First-principles data

* NiO2 [R-3m, no. 166]: r²SCAN+rVV10 D_calc 5.17 g/cc, cohesive energy 4.46 eV atom⁻¹